DFT results

At the r²SCAN+rVV10 level, BaPdThTe3 (Cmcm) shows a computed least direct gap with spin-orbit coupling of 0.58 eV.
At the DFT-r2SCAN level, ordered Cs0.5K1.5CdSn (Pm) shows a computed least direct gap with spin-orbit coupling of 0.53 eV.
According to r²SCAN+rVV10, Rb2NaHgCl5 (Cmc21) has a computed least direct gap with spin-orbit coupling of 2.92 eV.
According to DFT-r2SCAN, HfB2O5 (P21/c) has a computed least direct gap with spin-orbit coupling of 5.14 eV.
According to r²SCAN+rVV10, MoO2(TeO3) (P21/c) has a computed least direct gap with spin-orbit coupling of 3.01 eV.
At the r²SCAN+rVV10 level, ordered ZrI0.5Cl2.5 (Amm2) shows a computed least direct gap with spin-orbit coupling of 0.44 eV.
According to DFT-r2SCAN, Ag2MgSnS4 (P-42m) has a computed least direct gap with spin-orbit coupling of 0.92 eV.
According to r²SCAN+rVV10, CaMgSbI (R-3m) has a computed least direct gap with spin-orbit coupling of 2.40 eV.